When a Cl–As defect pair (Cl_{C}–As_{Si}) in 4H-silicon carbide (P63mc, hexagonal) is calculated with r²SCAN (remark: As_Si–Cl_C(+4) may not be converged), the lowest energy found at a separation of 3.61 Å relative to the nearest-neighbor pair (charge state +4) is -0.91 eV.

When a scandium–oxygen divacancy (V_{Sc}–V_{O}) in cubic scandia is calculated with r²SCAN, the lowest energy found at a separation of 3.68 Å relative to the nearest-neighbor pair (charge state -1) is 1.46 eV, the lowest energy found at a separation of 3.9 Å relative to the nearest-neighbor pair (charge state -1) is 1.53 eV, the lowest energy found at a separation of 4.16 Å relative to the nearest-neighbor pair (charge state -1) is 1.65 eV, the lowest energy found at a separation of 4.17 Å relative to the nearest-neighbor pair (charge state -1) is 1.64 eV, the lowest energy found at a separation of 4.18 Å relative to the nearest-neighbor pair (charge state -1) is 1.29 eV and the lowest energy found at a separation of 4.2 Å relative to the nearest-neighbor pair (charge state -1) is 1.46 eV.

When a Ca–C defect pair (Ca_{Zr}–C_{O}) in baddeleyite (zirconium dioxide) is calculated with r²SCAN, the lowest energy found at a separation of 4.63 Å relative to the nearest-neighbor pair (charge state -4) is -0.73 eV and the lowest energy found at a separation of 4.94 Å relative to the nearest-neighbor pair (charge state -4) is -0.84 eV.

When a Ca–C defect pair (Ca_{Hf}–C_{O}) in monoclinic hafnia is calculated with r²SCAN, the lowest energy found at a separation of 3.84 Å relative to the nearest-neighbor pair (charge state -4) is -0.93 eV, the lowest energy found at a separation of 4.02 Å relative to the nearest-neighbor pair (charge state -4) is -0.84 eV, the lowest energy found at a separation of 4.24 Å relative to the nearest-neighbor pair (charge state -4) is -0.85 eV, the lowest energy found at a separation of 4.36 Å relative to the nearest-neighbor pair (charge state -4) is -0.93 eV, the lowest energy found at a separation of 4.45 Å relative to the nearest-neighbor pair (charge state -4) is -0.84 eV and the lowest energy found at a separation of 4.49 Å relative to the nearest-neighbor pair (charge state -4) is -0.63 eV.